Computed values

Within MS1, La₂Si₂O₇ (C2/m, No. 12) is found to have a unit-cell volume (Z = 2) of 324.8 Å³. Within r²SCAN+rVV10, AlIn₂As₃ (Cmc2₁, No. 36) is found to have a unit cell volume (Z = 4) of 627.8 Å³. AlSbO₄ (Cmmm, No. 65) was studied in r2SCAN meta-GGA, where its cell volume (Z = 2) equals 122.4 Å³. Within r2SCAN meta-GGA, In₂RuLi (Fm3̄m, No. 225) is found to have a volume of the conventional unit cell of 270.1 Å³, a number of atoms in the cell of 16 and a volume per atom of 16.88 Å³.